Computed values

Formula	Symmetry	Method	Result
Zn3SeTe2	C2/m	LDA	conventional cell volume (Z = 4) 501.6 Å³; volume per atom 20.90 Å³
SiGe	P63/mmc, #194	MACE-MPA-0 (machine-learned potential)	conventional cell volume (4 atoms) 73.52 Å³; volume per atom 18.38 Å³
Ta3Mo3Pt2	R32, #155	optB86b-vdW	conventional cell volume (hexagonal axes, 24 atoms) 392.7 Å³; volume per atom 16.36 Å³
Ca4TeSeF4	Cmmm, #65	r2SCAN	conventional cell volume 370.8 Å³; number of formula units Z 2
C16H11IO	P1	r2SCAN+rVV10+SOC	conventional cell volume (29 atoms) 312.4 Å³; volume per atom 10.77 Å³
Al2GaP3Ge3S3	P31m, #157	rVV10	conventional cell volume 271.6 Å³; number of atoms in the cell 12; volume per atom 22.63 Å³
B2 InPd	-	LDA	conventional cell volume 33.20 Å³; number of formula units Z 1
NaAlSiSe4	I-4, #82	SevenNet-0 (machine-learned potential)	conventional cell volume 378.0 Å³; number of atoms in the cell 14
FePt2Ni	P4/mmm, #123	PET-OMat-S (machine-learned potential)	conventional cell volume (4 atoms) 54.68 Å³; volume per atom 13.67 Å³
Rb3Cm(PO4)2	P-3m1, #164	r2SCAN	conventional cell volume 236.2 Å³; number of atoms in the cell 14
MoRh	P4/mmm, #123	PBEsol	conventional cell volume 28.50 Å³; number of formula units Z 1
TlGaSe2	Pmn21, #31	r2SCAN	conventional cell volume (Z = 2) 210.2 Å³; volume per atom 26.28 Å³
LaCu2Al3	P6/mmm, #191	PBEsol	conventional cell volume (6 atoms) 103.8 Å³
V2Nb2CN3	P4mm, #99	r2SCAN+rVV10	conventional cell volume (Z = 1) 78.98 Å³
MgCd6Se5Te2	R3m, #160	PET-OMat-S (machine-learned potential)	conventional cell volume (hexagonal axes, Z = 3) 1317 Å³
ZrNbFe2P2	Pmn21, #31	WC	conventional cell volume 157.1 Å³; number of formula units Z 2; volume per atom 13.09 Å³